We ran r²SCAN on Ca7Hg5O6Br12 in Pm and found that its cell volume V (Z = 1) is 762.6 Å³.

We ran r2SCAN+rVV10 on Ba4Ge2Te5Se3 in P1 and found that its cell volume is 487.5 Å³, its number of formula units Z is 1 and its volume per atom is 34.82 Å³.

We ran MACE-MPA-0+D3(BJ) (machine-learned potential) on beta-silicon nitride and found that its cell volume (14 atoms) is 145.7 Å³.

We ran mBEEF on ordered In$_{1.5}$Al$_{0.5}$AsBi in P3m1 and found that its conventional cell volume is 252.6 Å³, its number of atoms in the cell is 8 and its volume per atom is 31.58 Å³.

When Au$_2$CdBaAs$_2$ in P$\bar{3}$m1 is calculated with PBEsol, the cell volume is 135.5 Å³ and the number of formula units Z is 1.

We ran PBEsol on AgW$_3$ in Pm$\bar{3}$m and found that its volume of the conventional unit cell is 62.54 Å³ and its number of atoms in the cell is 4.

When RhMnGe in P6$_3$/mmc is calculated with r²SCAN, the unit cell volume (Z = 2) is 86.34 Å³.

When BiCa$_2$SbO$_6$ in C2/m is calculated with LAK, the cell volume (Z = 2) is 284.0 Å³.

When Mg$_2$LaBa in P4/mmm is calculated with HSE06, the unit cell volume is 144.4 Å³, the number of formula units Z is 1 and the volume per atom is 36.09 Å³.

When Bi$_7$PdNa$_8$Sb$_2$ in P4/mmm is calculated with r²SCAN, the volume of the unit cell (18 atoms) is 487.4 Å³.

When YSAG (yttrium scandium aluminum garnet) is calculated with PBE, the conventional cell volume (Z = 8) is 1917 Å³.

When CrMo$_3$S$_4$Se$_4$ in P3m1 is calculated with rVV10, the cell volume is 233.6 Å³, the number of formula units Z is 1 and the volume per atom is 19.47 Å³.